DFT results

Compound  Symmetry  Case  Theory  Remark  Result
ZrSe  P63/mmc  -  PBEsol  -  crystallographic density Dx 7.317 g/cm^3; mean nearest-neighbour distance 2.726 Å; lattice parameter a 3.477 Å; c 7.377 Å; mean distance d_avg of the 6 nearest atoms from the Zr site 2.726 Å
Hf32BC32  R3m  without spin polarization  r2SCAN  -  crystallographic density Dx 12.57 g/cm^3; E_coh per atom 8.00 eV per atom; Fermi-level density of states 0.155 per eV per atom
Zn3Al2GeSe8  P-4  -  r²SCAN+rVV10  -  crystallographic density Dx 4.81 g/cm^3; E_hull (compound itself excluded from the hull) 12 meV atom⁻¹; E_coh per atom 3.51 eV per atom
Ti9ZnIn2  P4/mmm  -  r2SCAN  -  crystallographic density Dx 5.58 g/cm^3
amorphous As47Se53  -  -  r²SCAN+rVV10  a learned potential made the glass  mass density ρm 4.41 g/cm^3
Ca2MnIr2  Immm  -  r2SCAN  -  crystallographic density Dx 8.36 g/cm^3; E_hull (compound itself excluded from the hull) -11 meV atom⁻¹; E_coh per atom 4.77 eV per atom; Fermi-level density of states 0.86 per eV per atom
a-Co63B19Fe13Cr5  -  -  r2SCAN  a learned potential made the glass  dens. 8.064 g/cm^3; CN_avg 12.247; bond length (mean) 2.434 Å; energy of formation ΔEf 0.050 eV per atom
amorphous Sr48Si43Y9 oxynitride with 20% N  -  -  a learned potential  -  dens. 3.882 g/cm^3; atomic density (N) 65.880 atoms/nm³; mean cation coordination number 5.551